DFT results

DFT-r2SCAN predicts that tetragonal Hf1 Mg1 Ti1 (P4/nmm) has a nearest-neighbour bond length d(Hf–Ti) of 2.96 angstrom and a minimum Mg–Mg interatomic distance of 3.01 angstrom.

HSE06 with spin–orbit coupling predicts that Cu2ZnSiTe2Se2 (Fmm2) has an intrinsic carrier concentration n_i at T = 600 K of 4.7e+15 cm⁻³ and an intrinsic carrier concentration n_i at T = 900 K of 1.8e+17 cm⁻³.